| formula | symmetry | theory | result |
|---|---|---|---|
| KHF | C2/m, No. 12 | r²SCAN+rVV10 | m*$_{DOS}$ (electrons) 1.4 m_e; effective density of states in the conduction band at room temperature 4e+19 cm^-3; gap to the next-higher conduction band 2.67 eV; m$_h$* 7.3 m_e; hole DOS mass m$_{dh}$ 13 m_e; valence band effective density of states N$_v$ at room temperature 1.2e+21 cm^-3 |
| Pb$_4$Zn$_2$Si$_3$O$_{11}$(SO$_4$) | P2$_1$, No. 4 | DFT (r2SCAN) | m*$_{DOS}$ (electrons) 2.1 m_e; effective density of states in the conduction band at room temperature 7.6e+19 cm^-3; gap to the next-higher conduction band 0.14 eV; m$_h$* 2.2 m_e; hole DOS mass m$_{dh}$ 2.1 m_e; valence band effective density of states N$_v$ at room temperature 7.8e+19 cm^-3 |
| MgInIO$_6$ | P-31c, No. 163 | DFT (r2SCAN) | m*$_{DOS}$ (electrons) 0.37 m_e; effective density of states in the conduction band at room temperature 5.7e+18 cm^-3; gap to the next-higher conduction band 1.30 eV; m$_h$* 6.9 m_e; hole DOS mass m$_{dh}$ 19 m_e; valence band effective density of states N$_v$ at room temperature 2.1e+21 cm^-3 |
| Li$_2$AcPuSe$_4$ | P2/m, No. 10 | r²SCAN+rVV10 | m*$_{DOS}$ (electrons) 5.8 m_e; effective density of states in the conduction band at room temperature 3.5e+20 cm^-3; gap to the next-higher conduction band in the same spin channel 0.13 eV; energy separation to the opposite-spin conduction band minimum 0.12 eV; m$_h$* 9.6 m_e; hole DOS mass m$_{dh}$ 6.3 m_e |
| CuScTe$_2$ | C2/m, No. 12 | r²SCAN+rVV10 | m*$_{DOS}$ (electrons) 1.6 m_e; effective density of states in the conduction band at room temperature 4.9e+19 cm^-3; gap to the next-higher conduction band 0.08 eV; m$_h$* 0.39 m_e; hole DOS mass m$_{dh}$ 0.49 m_e; valence band effective density of states N$_v$ at room temperature 8.6e+18 cm^-3 |
| PbGa2Br8 | C2/m | r²SCAN+rVV10 | m*$_{DOS}$ (electrons) 1.5 m_e; effective density of states in the conduction band at room temperature 4.7e+19 cm^-3; gap to the next-higher conduction band 0.34 eV; m$_h$* 3.5 m_e; hole DOS mass m$_{dh}$ 7.7 m_e; valence band effective density of states N$_v$ at room temperature 5.4e+20 cm^-3 |
| KDyMgBr6 | P-31c, #163 | r²SCAN+rVV10 | m*$_{DOS}$ (electrons) 2.3 m_e; effective density of states in the conduction band at room temperature 8.6e+19 cm^-3; gap to the next-higher conduction band 0.00 eV; m$_h$* 4.4 m_e; hole DOS mass m$_{dh}$ 9.5 m_e; valence band effective density of states N$_v$ at room temperature 7.4e+20 cm^-3 |
| LiCuNiF$_6$ | P4$_2$nm, No. 102 | r²SCAN+U | m*$_{DOS}$ (electrons) 2.5 m_e; effective density of states in the conduction band at room temperature 1e+20 cm^-3; gap to the next-higher conduction band in the same spin channel 0.00 eV; energy separation to the opposite-spin conduction band minimum 4.02 eV; m$_h$* 22 m_e; hole DOS mass m$_{dh}$ 26 m_e |
| LiSrVF$_6$ | P-31c, No. 163 | r²SCAN+U | m*$_{DOS}$ (electrons) 22 m_e; effective density of states in the conduction band at room temperature 2.5e+21 cm^-3; gap to the next-higher conduction band in the same spin channel 0.00 eV; energy separation to the opposite-spin conduction band minimum 1.25 eV; hole DOS mass m$_{dh}$ 25 m_e; valence band effective density of states N$_v$ at room temperature 3.1e+21 cm^-3 |
| C$_9$H$_{12}$N$_4$S$_2$ | Fdd2, No. 43 | r²SCAN+rVV10 | m*$_{DOS}$ (electrons) 4.2 m_e; effective density of states in the conduction band at room temperature 2.2e+20 cm^-3; gap to the next-higher conduction band 0.00 eV; m$_h$* 2.2 m_e; hole DOS mass m$_{dh}$ 2.3 m_e; valence band effective density of states N$_v$ at room temperature 8.9e+19 cm^-3 |
| C20H26N4NiO8 | P-1 | r²SCAN+rVV10 | m*$_{DOS}$ (electrons) 7.0 m_e; effective density of states in the conduction band at room temperature 4.7e+20 cm^-3; gap to the next-higher conduction band 0.52 eV; m$_h$* 6.5 m_e; hole DOS mass m$_{dh}$ 5.4 m_e; valence band effective density of states N$_v$ at room temperature 3.1e+20 cm^-3 |
| CrCmS$_3$ | Pnma, No. 62 | DFT (r2SCAN) | m*$_{DOS}$ (electrons) 0.56 m_e; effective density of states in the conduction band at room temperature 1e+19 cm^-3; gap to the next-higher conduction band in the same spin channel 0.32 eV; m$_h$* 0.56 m_e; hole DOS mass m$_{dh}$ 0.70 m_e; valence band effective density of states N$_v$ at room temperature 1.5e+19 cm^-3 |
| Rb$_2$LiAgF$_6$ | Fm-3m, No. 225 | DFT (r2SCAN) | m*$_{DOS}$ (electrons) 5.0 m_e; effective density of states in the conduction band at room temperature 2.8e+20 cm^-3; gap to the next-higher conduction band in the same spin channel 0.09 eV; m$_h$* 3.3 m_e; hole DOS mass m$_{dh}$ 4.8 m_e; valence band effective density of states N$_v$ at room temperature 2.6e+20 cm^-3 |
| SrMnSn2Br8 | P2/m | r²SCAN+U+rVV10 | m*$_{DOS}$ (electrons) 1.9 m_e; effective density of states in the conduction band at room temperature 6.6e+19 cm^-3; gap to the next-higher conduction band in the same spin channel 0.05 eV; m$_h$* 1.0 m_e; hole DOS mass m$_{dh}$ 1.6 m_e; valence band effective density of states N$_v$ at room temperature 5e+19 cm^-3 |
| C2H8AuClN4S2 | C2/c | r²SCAN+rVV10 | m*$_{DOS}$ (electrons) 4.3 m_e; effective density of states in the conduction band at room temperature 2.2e+20 cm^-3; gap to the next-higher conduction band 0.17 eV; m$_h$* 1.0 m_e; hole DOS mass m$_{dh}$ 2.4 m_e; valence band effective density of states N$_v$ at room temperature 9.2e+19 cm^-3 |
| Tl2CeGeS4 | P2/m, #10 | r²SCAN+rVV10 | m*$_{DOS}$ (electrons) 16 m_e; effective density of states in the conduction band at room temperature 1.6e+21 cm^-3; gap to the next-higher conduction band 0.00 eV; m$_h$* 0.51 m_e; hole DOS mass m$_{dh}$ 0.73 m_e; valence band effective density of states N$_v$ at room temperature 1.6e+19 cm^-3 |
| NiZrF6 | Fm-3m | r²SCAN+U | m*$_{DOS}$ (electrons) 37 m_e; effective density of states in the conduction band at room temperature 5.6e+21 cm^-3; gap to the next-higher conduction band in the same spin channel 0.00 eV; m$_h$* 14 m_e; hole DOS mass m$_{dh}$ 33 m_e; valence band effective density of states N$_v$ at room temperature 4.7e+21 cm^-3 |
| KLi2Sc3S6 | C2/m | DFT (r2SCAN) | m*$_{DOS}$ (electrons) 1.1 m_e; effective density of states in the conduction band at room temperature 3e+19 cm^-3; gap to the next-higher conduction band 0.25 eV; m$_h$* 0.75 m_e; hole DOS mass m$_{dh}$ 1.3 m_e; valence band effective density of states N$_v$ at room temperature 3.7e+19 cm^-3 |
| EuY$_3$(PO$_4$)$_4$ | Cm, No. 8 | DFT (r2SCAN) | m*$_{DOS}$ (electrons) 20 m_e; effective density of states in the conduction band at room temperature 2.3e+21 cm^-3; gap to the next-higher conduction band in the same spin channel 3.74 eV; m$_h$* 39 m_e; hole DOS mass m$_{dh}$ 17 m_e; valence band effective density of states N$_v$ at room temperature 1.7e+21 cm^-3 |
| Mn$_2$SCl$_2$ | P-3m1, No. 164 | r²SCAN+rVV10 | m*$_{DOS}$ (electrons) 6.0 m_e; effective density of states in the conduction band at room temperature 3.7e+20 cm^-3; gap to the next-higher conduction band in the same spin channel 1.03 eV; m$_h$* 1.8 m_e; hole DOS mass m$_{dh}$ 3.9 m_e; valence band effective density of states N$_v$ at room temperature 1.9e+20 cm^-3 |
| CsY$_2$InSe$_4$ | P-6m2, No. 187 | r²SCAN+rVV10 | m*$_{DOS}$ (electrons) 2.4 m_e; effective density of states in the conduction band at room temperature 9.4e+19 cm^-3; gap to the next-higher conduction band 0.23 eV; m$_h$* 0.75 m_e; hole DOS mass m$_{dh}$ 1.1 m_e; valence band effective density of states N$_v$ at room temperature 2.7e+19 cm^-3 |
| Na$_2$PtS$_2$ | Cmc2$_1$, No. 36 | DFT (r2SCAN) | m*$_{DOS}$ (electrons) 2.0 m_e; effective density of states in the conduction band at room temperature 7.1e+19 cm^-3; gap to the next-higher conduction band 0.21 eV; m$_h$* 1.8 m_e; hole DOS mass m$_{dh}$ 3.8 m_e; valence band effective density of states N$_v$ at room temperature 1.9e+20 cm^-3 |
| RbFePaO$_4$ | Imma, No. 74 | r²SCAN+U | m*$_{DOS}$ (electrons) 6.4 m_e; effective density of states in the conduction band at room temperature 4e+20 cm^-3; gap to the next-higher conduction band in the same spin channel 0.00 eV; m$_h$* 37 m_e; hole DOS mass m$_{dh}$ 28 m_e; valence band effective density of states N$_v$ at room temperature 3.8e+21 cm^-3 |
| BaAu$_2$F$_{12}$ | P-4m2, No. 115 | r²SCAN+rVV10 | m*$_{DOS}$ (electrons) 2.6 m_e; effective density of states in the conduction band at room temperature 1.1e+20 cm^-3; gap to the next-higher conduction band 0.00 eV; m$_h$* 3.9 m_e; hole DOS mass m$_{dh}$ 11 m_e; valence band effective density of states N$_v$ at room temperature 9.6e+20 cm^-3 |